First-principles data

Within r2SCAN+rVV10, a-Ge-Te-Si (36 at.% Te and 22 at.% Si, balance Ge) (remark: a learned potential made the glass) is found to have a phonon entropy S$_{ph}$ (T = 300 K) of 4.52 k_B per atom and a vibrational zero-point energy of 31.5 meV per atom.